Calculated properties

r2SCAN run on V4Mo2Al3 in C2/m, monoclinic finished: d ln M/d ln V = 9.15, bulk modulus B = 147 GPa